Simulation summary

tetragonal SmTe2 (I4/mmm) was studied in DFT (PBE), where its cell volume V equals 366.0 Å³, its number of atoms in the cell equals 12 and its volume per atom equals 30.50 Å³. tetragonal Ag2AuCoIn2 (P-4m2) was studied in DFT (PBEsol), where its unit-cell volume (6 atoms) equals 107.9 Å³ and its volume per atom equals 17.99 Å³. trigonal CGe5Si2 (P3m1) was studied in GFN1-xTB (tight binding), where its cell volume V equals 167.2 Å³, its number of formula units Z equals 1 and its volume per atom equals 20.90 Å³. rhombohedral GeO6TiZn2 (R3) was studied in rigid-ion Morse (force field), where its conventional cell volume (hexagonal axes, Z = 3) equals 293.3 Å³. tetragonal PtSi2V2 (P4/mbm) was studied in r2SCAN meta-GGA, where its unit cell volume (10 atoms) equals 133.7 Å³. Within SCAN, KRbHgTe (F-43m) is found to have a cell volume of 598.4 Å³ and a number of formula units Z of 4. monoclinic Eu2NiO6Zn (P2_1/c) was studied in r²SCAN+U, where its unit cell volume equals 220.2 Å³ and its number of formula units Z equals 2. tetragonal Al6NiPtRh4 (I4/mmm) was studied in r2SCAN meta-GGA, where its unit cell volume (Z = 2) equals 317.1 Å³. orthorhombic Ir2S3 (Pbcn) was studied in DFT (PBEsol), where its conventional cell volume equals 309.0 Å³, its number of formula units Z equals 4 and its volume per atom equals 15.45 Å³. Within MACE-MPA-0 (machine-learned potential), monoclinic AlN5Sc4 (C2/m) is found to have a cell volume V (20 atoms) of 218.5 Å³ and a volume per atom of 10.93 Å³. Within vdW-DF3-opt2, tetragonal Al3As2GaP2 (I4/mmm) is found to have a cell volume V (16 atoms) of 281.7 Å³ and a volume per atom of 17.61 Å³. Within PBEsol+SOC, cubic BiLiMg (F-43m) is found to have a unit cell volume of 275.0 Å³ and a number of formula units Z of 4.